DFT results

compound	symmetry	system	functional	remark	result
GdCo4B	P6/mmm	-	r2SCAN	-	energy of formation -0.20 eV/atom
Ti6IrGa3	P21/m	-	r2SCAN	-	electrons per atom (filled shells, Ga 4p) 2.5; band centre from the Fermi level (filled shells, Ga 4p) -2.92 eV
HfVB4	P6/mmm	-	r2SCAN	-	states at the Fermi level per eV per atom of its element (Hf 5d) 0.29; states at the Fermi level per eV per atom of its element (V 3d) 1.15; states at the Fermi level per eV per atom of its element (B 2p) 0.080
trigonal lithium manganese plutonium oxide LiMnPuO6	No. 163	-	r2SCAN+U	-	electrons per atom (filled shells, Mn 3d) 4.8; band centre from the valence band top (filled shells, Mn 3d) -3.87 eV; electrons per atom (filled shells, Pu 6d) 1.5; band centre from the valence band top (filled shells, Pu 6d) -3.85 eV; electrons per atom (filled shells, Pu 5f) 4.7; band centre from the valence band top (filled shells, Pu 5f) -2.06 eV
chalcopyrite CuGaS2	-	Si at the Ga position (SiGa)	r2SCAN with HSE06 band edges	further charges may be stable	transition level above valence band (+1/-1) 2.12 eV; transition level below conduction band (+1/-1) 0.03 eV
trigonal actinium ruthenium thallium hydride AcRuTlH6	No. 156	-	r2SCAN	-	r2SCAN gap without the coupling 2.05 eV
monoclinic ordered ZnSnAs1.5Sb0.5	No. 5	-	mBJ	-	mean electron mass 0.05 m_e
orthorhombic WOF3	No. 19	at a temperature of 300 K	r2SCAN+U	-	frequency below which heat is carried in 100 nm grains (50%) 46 cm-1; frequency below which heat is carried in 100 nm grains (90%) 364 cm-1
orthorhombic strontium bismuth gallium oxide SrBiGaO4	No. 63	-	r2SCAN	-	mean Bader charge (Sr) 1.65 e; mean Bader charge (Bi) 1.84 e; mean Bader charge (Ga) 1.85 e; mean Bader charge (O) -1.33 e
orthorhombic Re3Ni intermetallic	No. 59	-	r2SCAN+rVV10	-	shear modulus 176 GPa; Young's modulus 455 GPa
tetragonal ScNi2Zn intermetallic	No. 139	-	r2SCAN	-	colour CIELAB (L*) 75; colour CIELAB (a*) 4; colour CIELAB (b*) -1; colour CIELAB (C*) 4
rhombohedral Ag3Mg2SbO6	No. 167	-	r2SCAN	-	energy of formation -1.62 eV/atom
rhombohedral thallium barium zinc fluoride Tl2BaZnF6	No. 148	-	r2SCAN	-	energy above hull 65 meV/atom; cohesive energy 4.04 eV/atom; density 6.65 g/cm³; formation energy with spin-orbit coupling -2.708 eV/atom
trigonal rhenium chloride ReCl6	No. 162	-2% (0001) biaxial strain	r2SCAN+rVV10	-	lattice constant a 5.802 Å; lattice constant c 5.467 Å; density 4.155 g/cm³; mean distance to the nearest neighbour 2.281 Å; shortest distance from Re to its first shell of neighbours 2.281 Å; longest distance from Re to its first shell of neighbours 2.281 Å
hexagonal samarium manganese aluminum sulfide Sm3MnAlS7	No. 173	-	r2SCAN	-	rms displacement along one axis at 298 K (Sm) 0.090 Å; rms displacement along one axis at 298 K (Mn) 0.099 Å; rms displacement along one axis at 298 K (Al) 0.088 Å; rms displacement along one axis at 298 K (S) 0.090 Å
hexagonal Sc4SiN2S	No. 187	-	r2SCAN	-	field gradient Vzz (S) 3.52 ×10²¹ V/m²; field gradient's asymmetry (S) 0.00; quadrupole coupling size (S) 5.91 MHz; highest NQR line (S) 2.96 MHz
tetragonal tantalum iron silicide Ta2FeSi2	No. 127	under 6 GPa pressure	PBEsol	-	calculated band gap 0.00 eV
amorphous Hf0.81Si0.1Zr0.09O2	-	-	r2SCAN	a learned potential made the glass	static dielectric constant 17.888
Si4C3Sn	R3m	-	PET-OMat-S (machine-learned potential)	-	volume 14.0 Å³/atom
monoclinic scandium titanium nitride ScTi5N6	No. 12	(10-1) face	r2SCAN+rVV10	-	work function 2.64 eV
tetragonal scandium manganese germanide ScMn4Ge6	No. 121	-	r2SCAN	-	plasma frequency 1.13 eV; rms Fermi velocity 1.79 ×10⁵ m/s; resistivity times mean free path 78.0 ×10⁻¹⁶ Ω m²; lowest plasma frequency 1.07 eV; highest plasma frequency 1.25 eV; resistivity times mean free path along best axis 64.2 ×10⁻¹⁶ Ω m²
ThSe(100)/HfSiO4(110) interface	-	-	r2SCAN+rVV10	-	shortest distance across 2.34 Å; interface dipole -1.16 eV
orthorhombic gallium aluminum indium nitride Ga4AlInN6	No. 65	uniaxial strain ε = -1.6% along [001]	GFN1-xTB (tight binding)	without LO-TO splitting	top optical phonon 488 cm-1
rhombohedral RhTeS2	No. 166	-	r2SCAN	-	volume 21.2 Å³/atom